- LaPdZn (Pnma), +1% uniaxial strain along [001]: r²SCAN longest Zn–neighbour distance in the first coordination sphere 2.796 Å, mean lateral strain ε_lat -0.398 %